Computed values

Os(0001) on Ti-ended Ti5Si3(10−11) (Mn5Si3 structure) by r2SCAN+rVV10 (remark: this method failed its lab check) => interfacial cleavage energy 4.91 J m⁻², Wad (capped at 2γ_metal) 4.91 J m⁻², wetting angle θ 70 deg